DFT results

formula & symmetry & method & remark & result \\
\hline
Cu$_{3}$Hf & Pm-3m & r2SCAN meta-GGA & - & cell volume V 57.88 Å³; number of atoms in the cell 4 \\
Sr$_{2}$PH & P4/mmm & DFT (PBE) & - & unit cell volume 100.8 Å³; number of atoms in the cell 4; volume per atom 25.19 Å³ \\
antifluorite K2ReBr6 & Fm-3m & CHGNet 0.3.0 (machine-learned potential) & not the ground state & unit cell volume 1192 Å³; number of atoms in the cell 36; volume per atom 33.11 Å³ \\
ordered Hf$_{0.5}$Zr$_{0.5}$Ag$_{4}$ & C2/m & PET-OMAD-S (machine-learned potential) & - & volume of the conventional unit cell 349.1 Å³; number of atoms in the cell 20 \\
TiF$_{4}$ & I-4 & r2SCAN meta-GGA & - & volume of the unit cell 765.5 Å³; number of formula units Z 10 \\
Ba2As & R-3m & r²SCAN+rVV10 & - & volume of the unit cell (hexagonal axes, Z = 3) 472.1 Å³; volume per atom 52.46 Å³ \\
BaCuSn3 & I4mm & optB88-vdW & - & unit cell volume 279.6 Å³; number of formula units Z 2; volume per atom 27.96 Å³ \\
Fe$_{6}$MoTi$_{2}$ & R-3m & DFT (PBEsol) & - & unit cell volume (hexagonal axes, Z = 6) 641.5 Å³ \\
GeSc$_{2}$Te$_{4}$ & I-4m2 & DFT (PBE) & - & volume of the unit cell 411.3 Å³; number of atoms in the cell 14 \\
WRu5 & P-62m & r²SCAN+rVV10 & - & conventional cell volume (Z = 1) 82.58 Å³; volume per atom 13.76 Å³ \\
SrScAgS3 & Cmcm & HSE06 hybrid DFT & - & unit-cell volume 515.4 Å³; number of formula units Z 4; volume per atom 21.47 Å³ \\
K2AgZnBr5 & Cmc21 & r²SCAN+rVV10 & - & unit cell volume 1045 Å³; number of atoms in the cell 36 \\